## CuAu2F8 in P21/c, (011) surface, ending in F over F, Au and F, from the bulk band edges
r2SCAN results
surface electron affinity: 7.35 eV

## W2MoS5Te in P3m1, neutral Mo vacancy, 36-atom cell, from the pure elements
SCAN+rVV10 results
remark: doubtful: it includes the strain energy of another functional's geometry
defect formation energy: 6.79 eV

## Na3In(PO4)2 in C2/m, (111) surface, ending in half a plane of Na over O
r2SCAN results
outer atoms move out from slab middle (Na): -0.56 Å

## a-Hf0.5Si0.5O1.22N0.52 on a Si substrate
dielectric-dependent PBE0 results
remark: a learned potential made the glass; this method failed its lab check
calculated insulator gap: 5.489 eV

## monoclinic InSbS in #12
r2SCAN+rVV10 results
elastic constant (C46): -0.6 GPa

## monoclinic CuHg3AlO5 in #4
r2SCAN+rVV10 results
calculated least direct gap: 0.98 eV

## amorphous Si60Mg40 oxynitride with 51% N
r2SCAN+rVV10 results
remark: a learned potential made the glass
density: 2.926 g/cm³
Young's modulus: 158.593 GPa
mean coordination of the cations: 4.272
mean bond length: 1.870 Å
formation energy: -2.006 eV/atom

## rhombohedral CsTe2O6 in #166
r2SCAN results
shear modulus: 74 GPa
Young's modulus: 184 GPa

## monoclinic C12H16B2Mg in #14
r2SCAN+rVV10 results
electron density of states mass: 7.7 m_e
effective density of conduction states at 300 K: 5.4e+20 per cm³
distance to the next conduction band: 0.00 eV
hole mass: 6.4 m_e
hole density of states mass: 5.9 m_e
effective density of valence states at 300 K: 3.6e+20 per cm³

## tetragonal MnFeRh6 in #123
r2SCAN results
colour CIELAB (L*): 89
colour CIELAB (a*): 0.00
colour CIELAB (b*): 3
colour CIELAB (C*): 3

## LiY2Ti2O5S2 in Immm
HSE06 results
calculated band gap: 0.00 eV

## cubic Yb4Rh7Ge6 in #229
r2SCAN results
field gradient Vzz (Ge): 4.17 ×10²¹ V/m²
field gradient's asymmetry (Ge): 0.04
quadrupole coupling size (Ge): 19.8 MHz
highest NQR line (Ge): 3.29 MHz